Calculated properties

compound & symmetry & functional & result \\
\hline
MgPb$_3$Se$_2$Te$_2$ & Cmmm & r²SCAN & cell volume 482.3 Å³; number of atoms in the cell 16 \\
TlAu$_3$S$_2$ (thallium gold sulfide) & P-3m1 & HSEsol & cell volume 151.3 Å³; number of atoms in the cell 6 \\
ScGaN$_2$ (scandium gallium nitride) & P3m1 & r²SCAN & cell volume 103.7 Å³; number of formula units Z 2 \\
intermetallic Ta$_2$NiIr & P4/mmm & r²SCAN & cell volume (4 atoms) 59.88 Å³; volume per atom 14.97 Å³ \\
AuGeSb & P2$_1$3 & r²SCAN & cell volume (12 atoms) 267.0 Å³ \\
Mg$_2$HgZnSe$_4$ (magnesium mercury zinc selenide) & I-42m & PBEsol & cell volume 412.4 Å³; number of formula units Z 2; volume per atom 25.78 Å³ \\
intermetallic LiCuZn$_2$ & P4/mmm & r²SCAN & cell volume (4 atoms) 52.20 Å³ \\
Ca$_4$ZnS$_5$ (calcium zinc sulfide) & R-3m & PET-MAD-S 1.6 (machine-learned potential) & cell volume (hexagonal axes) 650.9 Å³; number of atoms in the cell 30 \\
ZnTe$_2$O$_3$F$_4$ & Pmn2$_1$ & HSE06+D3 & cell volume 271.2 Å³; number of atoms in the cell 20 \\
Ta11NbCr4 & Pm-3m & PBEsol & cell volume 255.9 Å³; number of formula units Z 1 \\
Li2Zr3N4 & P3m1 & r²SCAN & cell volume (18 atoms) 198.4 Å³; volume per atom 11.02 Å³ \\
intermetallic Co$_4$Ni$_2$Pd$_3$ & C2/m & r²SCAN & cell volume (Z = 2) 220.7 Å³ \\
Mo & I4/mmm & HSEsol & cell volume 30.86 Å³; number of atoms in the cell 2; volume per atom 15.43 Å³ \\
Ta$_4$AlGe (tantalum aluminum germanide) & I422 & PET-OMat-S (machine-learned potential) & cell volume 205.4 Å³; number of atoms in the cell 12 \\
Hf$_2$PtS$_2$Se$_4$ & Cm & r2SCAN+D3(BJ) & cell volume 417.6 Å³; number of atoms in the cell 18 \\
FeHf$_2$NbO$_8$ (iron hafnium niobium oxide) & Cmm2 & PET-OMat-S (machine-learned potential) & cell volume 292.1 Å³; number of formula units Z 2; volume per atom 12.17 Å³ \\